First-principles data

Within DFT (LDA), the point defect Ga_Zn⁰ (site 3 of 4) in triclinic Zn7Ga3 in No. 2 (30 atoms/cell) is found to have a density of states within about 0.4 eV of the Fermi energy of 0.278 states/eV per atom. Mg2RhAl6 in P-3m1 was studied in DFT-r2SCAN, where its mean atomic volume equals 17.5 Å³/atom. Within DFT-r2SCAN, orthorhombic Ca3Pd4Si4 in No. 71 is found to have a shortest Si–Si distance of 2.31 Å, a Pd–Si nearest-neighbor distance of 2.38 Å, a Ca–Si nearest-neighbor distance of 3.15 Å and a Ca–Pd nearest-neighbor distance of 3.17 Å. tetragonal Sr2Ag4Si3 in No. 119 was studied in DFT-r2SCAN (remark: doubtful), where its density of states within about 0.2 eV of the Fermi energy equals 0.288 states/eV per atom. Cs2LiTiCl6 in Immm was studied in r²SCAN+U+rVV10, where its n-type DOS effective mass equals 2.7 m₀, its 300 K effective density of conduction-band states NC equals 1.1e+20 per cm³, its separation between the lowest conduction band and the next one of the same spin equals 0.03 eV, its energy offset to the CBM of the other spin channel equals 0.66 eV, its hole eff. mass equals 4.3 m₀ and its density of states effective mass of holes equals 2.4 m₀. The (101) face of monoclinic Tb2Ir2Be in No. 15 was studied in DFT-r2SCAN, where its work function equals 3.63 eV. Within DFT-HSE06, CrTa2O6 in C2/m is found to have a calculated E_gap of 2.85 eV. monoclinic Pd4Pt3Au in No. 12 was studied in DFT-r2SCAN, where its PDOS(EF) of palladium 4d orbitals per eV per atom of Pd equals 1.36, its PDOS(EF) of platinum 5d orbitals per eV per atom of Pt equals 1.59 and its PDOS(EF) of gold 5d orbitals per eV per atom of Au equals 0.36. HoBi2O4Cl in P4/mmm was studied in DFT-r2SCAN, where its largest ωLO among the polar modes equals 555 cm^-1. Zr2Zn3Al3 in Pmmm was studied in DFT-r2SCAN, where its shear modulus of elasticity equals 83.0 GPa, its Young's modulus of elasticity equals 199 GPa, its ν equals 0.20, its ρ equals 5.74 g/cm^3, its bulk modulus equals 111 GPa and its universal anisotropic index equals 0.04. tetragonal RhInSn in No. 139 was studied in DFT-r2SCAN, where its K0 equals 99 GPa. Within vdW-DF3-opt2, orthorhombic NaMg2InSe2S2 in No. 42 is found to have a formation energy from the elements of -1.13 eV per atom. Within PBEsol+U, cubic Mg6MnO8 in No. 225 is found to have an ε(0) of 9.2. rhombohedral Cs4Cu4Tl4BiSb3 in No. 160 was studied in PET-OMat-S (machine-learned potential), where its K0 equals 21 GPa. Na5NpO4 in C2/m was studied in r²SCAN shifted to the HSE06 gap, where its principal refractive index at 589 nm (33° from a) equals 1.67, its principal refractive index at 589 nm (29° from b) equals 1.37 and its 589 nm refractive index for polarization 26° off the c-axis equals 2.08. monoclinic Pd7Bi3 in No. 12 was studied in DFT-r2SCAN, where its average Pd Bader charge equals -0.24 e and its average Bi Bader charge equals 0.57 e. Within DFT-r2SCAN, monoclinic Ni3IrGe4 in No. 6 is found to have a formation energy from the elements of -0.29 eV per atom. hexagonal NiSn in No. 194 was studied in HISS, where its lowest optical-branch frequency at the BZ center (negative for an imaginary mode) equals 136.6 cm^-1. Within r²SCAN+U and HSE06, rhombohedral NiPdF6 in No. 148 is found to have an ε(0) of 5.1. Within N12, Tl2Al3P3S3 in Pmm2 is found to have a formation energy from the elements of -0.30 eV per atom. Within DFT-r2SCAN, rhombohedral SrCa2CdO4 in No. 166 is found to have a magnetic moment of 0.00 μ_B/atom. A disordered solid solution of Hf0.952Pt0.048Se2 in No. 164 was studied in r²SCAN+rVV10, where its mean nearest-neighbor Hf–Se bond distance equals 2.67 Å and its mean nearest-neighbor Pt–Se bond distance equals 2.56 Å. orthorhombic LaYGa3 in No. 63 was studied in DFT-r2SCAN, where its electric field gradient (EFG) Vzz at lanthanum nuclei equals -3.38 ×10²¹ V/m², its ηQ(La) equals 0.87, its magnitude of the La quadrupole coupling constant equals 16.8 MHz, its La NQR frequency ν_NQR (highest line) equals 3.31 MHz, its electric field gradient (EFG) Vzz at yttrium nuclei equals -2.23 ×10²¹ V/m² and its ηQ(Y) equals 0.95. Within DFT-r2SCAN, tetragonal BaRhPdSi2 in No. 119 is found to have a volume-specific absorption cross-section σ_abs/V of a small sphere in H₂O (400–700 nm) of 25 μm²/μm³ and a volume-specific absorption cross-section σ_abs/V of a small sphere in H₂O (700–1350 nm) of 7.7 μm²/μm³.